Calculations on PdCsTe [C2/m, monoclinic] with r²SCAN yield a conventional cell volume (12 atoms) of 441.5 Å³.
With r²SCAN, we obtain for Ta2RuPt [P4/mmm] a unit cell volume (Z = 1) of 63.64 Å³.
Calculations on CdRb2I3Cl [Immm, orthorhombic] with PBEsol yield a volume of the conventional unit cell of 557.0 Å³ and a number of formula units Z of 2.
Calculations on IrHfGe [P-62m, hexagonal] with r²SCAN yield a unit-cell volume (9 atoms) of 147.3 Å³.
Calculations on CdMg4S5 [R3m, rhombohedral] with HSE06 yield a unit-cell volume (hexagonal axes) of 697.2 Å³ and a number of formula units Z of 3.
Calculations on GaB2N2P [P3m1, trigonal] with LDA yield a unit cell volume of 124.2 Å³, a number of formula units Z of 2 and a volume per atom of 10.35 Å³.
With r²SCAN, we obtain for LaNaSe2 [R-3m, rhombohedral] a unit cell volume (hexagonal axes, Z = 3) of 342.0 Å³ and a volume per atom of 28.50 Å³.
Calculations on TiCd6O8 [Fm-3m, cubic] with r²SCAN yield a unit cell volume of 813.8 Å³, a number of atoms in the cell of 60 and a volume per atom of 13.56 Å³.
With r2SCAN+U+rVV10, we obtain for MoFeO4Br [P4/nmm, tetragonal] a cell volume V (14 atoms) of 246.5 Å³.
With PBEsol, we obtain for AlW [Cmmm, orthorhombic] a unit cell volume (Z = 2) of 60.31 Å³ and a volume per atom of 15.08 Å³.
With MACE-MPA-0 (machine-learned potential), we obtain for Mn2TaSc2 [Cmmm, orthorhombic] a conventional cell volume (Z = 2) of 175.0 Å³.
With rVV10+SOC, we obtain for AlCu [P4/mmm, tetragonal] a cell volume V (2 atoms) of 27.11 Å³.
Calculations on PdTeSe [P3m1] with LDA yield a cell volume (3 atoms) of 62.98 Å³.
With r²SCAN, we obtain for Sn4AuPd5 [Immm, orthorhombic] a volume of the unit cell (Z = 2) of 384.4 Å³.
Calculations on Mg2Sr2Li2O5 [P-3m1, trigonal] with MACE-MPA-0 (machine-learned potential) yield a conventional cell volume of 133.2 Å³, a number of formula units Z of 1 and a volume per atom of 12.11 Å³.
Calculations on Rb4HClBr2 [P2/m, monoclinic] with PBEsol yield a unit cell volume of 285.9 Å³ and a number of atoms in the cell of 8.